r2SCAN+rVV10 with HSE06 band edges predicts that a film of CsPbCl3(100) [Pm-3m] on Co3O4(100) [Fd-3m] has a valence band lineup (CsPbCl3 measured from Co3O4) of 2.17 eV.
r2SCAN+rVV10 with HSE06 band edges gives a film of CaNb2O6(100) [Pbcn] on MgMoN2(10-10) [P6_3/mmc], lattice match 2 a valence band lineup (CaNb2O6 measured from MgMoN2) of -4.27 eV and a conduction band lineup (CaNb2O6 measured from MgMoN2) of -0.263 eV.
r2SCAN+rVV10 with dielectric-dependent hybrid r2SCAN band edges predicts that a film of AlInP2(112) [P-4m2] [zincblende (110)] on AlInAs2(100) [P-4m2] [zincblende (110)], lattice match 4 (remark: not checked against measurements) has a valence band lineup (AlInP2 measured from AlInAs2) of -0.58 eV and a conduction band lineup (AlInP2 measured from AlInAs2) of 0.20 eV.
r2SCAN+rVV10 with HSE06 band edges predicts that F-43m AlP(100) on Pnma BaCO3(101) has a valence band lineup (AlP measured from BaCO3) of 3.35 eV and a conduction band lineup (AlP measured from BaCO3) of -0.65 eV.
r2SCAN+rVV10 with HSE06 band edges gives a film of Bi2Se3(0001) [R-3m] on HfGeTe4(010) [Cmc2_1] a valence band lineup (Bi2Se3 measured from HfGeTe4) of -0.987 eV and a conduction band lineup (Bi2Se3 measured from HfGeTe4) of -1.42 eV.
r2SCAN+rVV10 with HSE06 band edges gives a film of MgAl2O4(110) [Fd-3m] on CdZnTe2(100) [P-4m2] [zincblende (110)] a valence band lineup (MgAl2O4 measured from CdZnTe2) of -2.84 eV and a conduction band lineup (MgAl2O4 measured from CdZnTe2) of 2.90 eV.
r2SCAN+rVV10 with HSE06 band edges gives P42/nmc Zn3P2(001) on Pnma SrZrO3(101) a valence band lineup (Zn3P2 measured from SrZrO3) of 3.62 eV and a conduction band lineup (Zn3P2 measured from SrZrO3) of -0.510 eV.
r2SCAN+rVV10 with HSE06 band edges predicts that a film of CuInS2(101) [I-42d] on AlInAs2(100) [P-4m2] [zincblende (110)] has a valence band lineup (CuInS2 measured from AlInAs2) of -0.374 eV and a conduction band lineup (CuInS2 measured from AlInAs2) of -0.584 eV.
r2SCAN+rVV10 with HSE06 band edges predicts that 6H SiC(0001)B on P-3m1 ZrS2(0001) has a valence band lineup (SiC measured from ZrS2) of 0.253 eV and a conduction band lineup (SiC measured from ZrS2) of 1.50 eV.
r2SCAN+rVV10 with HSE06 band edges gives a film of MgSe(100) [Fm-3m] on Ge3N4(10-10) [P31c] a valence band lineup (MgSe measured from Ge3N4) of 0.207 eV and a conduction band lineup (MgSe measured from Ge3N4) of -1.08 eV.
r2SCAN+rVV10 with HSE06 band edges predicts that a film of As2Te3(001) [C2/m] on Sb2S3(100) [Pnma] has a valence band lineup (As2Te3 measured from Sb2S3) of 0.96 eV and a conduction band lineup (As2Te3 measured from Sb2S3) of -0.16 eV.
r2SCAN+rVV10 with HSE06 band edges gives a film of Ge(111) [Fd-3m] on MgGeAs2(110) [I-42d] a valence band lineup (Ge measured from MgGeAs2) of 0.77 eV and a conduction band lineup (Ge measured from MgGeAs2) of -0.07 eV.
r2SCAN+rVV10 with HSE06 band edges gives a film of CdSe(0001)B [P6_3mc] on InAs(111)A [F-43m] a valence band lineup (CdSe measured from InAs) of -0.65 eV and a conduction band lineup (CdSe measured from InAs) of 0.52 eV.
r2SCAN+rVV10 with HSE06 band edges predicts that a film of CdSe(111)A [F-43m] on MoS2(0001) [P6_3/mmc] has a valence band lineup (CdSe measured from MoS2) of 0.446 eV and a conduction band lineup (CdSe measured from MoS2) of 0.390 eV.
r2SCAN+rVV10 with HSE06 band edges gives a film of BaSrTi2O6(110) [I4mm] [perovskite (100)] on CaZrO3(010) [Pnma] a valence band lineup (BaSrTi2O6 measured from CaZrO3) of 0.49 eV and a conduction band lineup (BaSrTi2O6 measured from CaZrO3) of -1.84 eV.
r2SCAN+rVV10 with HSE06 band edges gives Pmn21 Cu2CdSiS4(010) on C2/m As2Te3(001) a valence band lineup (Cu2CdSiS4 measured from As2Te3) of -0.97 eV and a conduction band lineup (Cu2CdSiS4 measured from As2Te3) of 0.72 eV.
r2SCAN+rVV10 with HSE06 band edges predicts that a film of Gd2O3(110) [Ia-3] on MgF2(100) [P4_2/mnm] (remark: 4f levels left out) has a valence band lineup (Gd2O3 measured from MgF2) of 3.83 eV and a conduction band lineup (Gd2O3 measured from MgF2) of -0.41 eV.
r2SCAN+rVV10 with HSE06 band edges gives a film of ScPtSb(110) [F-43m] on InAs(110) [F-43m] a valence band lineup (ScPtSb measured from InAs) of 1.23 eV and a conduction band lineup (ScPtSb measured from InAs) of 1.72 eV.
r2SCAN+rVV10 with HSE06 band edges gives a film of Cu2ZnSnSe4(100) [I-4] on SrTiO3(100) [Pm-3m] a valence band lineup (Cu2ZnSnSe4 measured from SrTiO3) of 1.12 eV and a conduction band lineup (Cu2ZnSnSe4 measured from SrTiO3) of -1.45 eV.
r2SCAN+rVV10 with HSE06 band edges gives a film of Ca2PI(10-14) [R-3m] on GaAs(110) [F-43m] a valence band lineup (Ca2PI measured from GaAs) of -0.325 eV and a conduction band lineup (Ca2PI measured from GaAs) of 0.694 eV.
r2SCAN+rVV10 with HSE06 band edges gives a film of BaB2Se6(001) [Cmce] on CaIn2P2(10-10) [P6_3/mmc] a valence band lineup (BaB2Se6 measured from CaIn2P2) of -1.32 eV and a conduction band lineup (BaB2Se6 measured from CaIn2P2) of 0.130 eV.
r2SCAN+rVV10 with HSE06 band edges predicts that a film of Si3Ge(112) [P-4m2] [diamond structure (110)] on ScNiBi(110) [F-43m] has a valence band lineup (Si3Ge measured from ScNiBi) of -0.27 eV and a conduction band lineup (Si3Ge measured from ScNiBi) of 0.35 eV.
r2SCAN+rVV10 with HSE06 band edges predicts that a film of SnS(100) [Pnma] on Tl2O(0001) [R-3m] has a valence band lineup (SnS measured from Tl2O) of 0.34 eV and a conduction band lineup (SnS measured from Tl2O) of 0.61 eV.
r2SCAN+rVV10 gives a film of GaP(110) [F-43m] on ZnGeAs2(110) [I-42d] (remark: not checked against measurements) a valence band lineup (GaP measured from ZnGeAs2) of -0.56 eV and a conduction band lineup (GaP measured from ZnGeAs2) of 0.62 eV.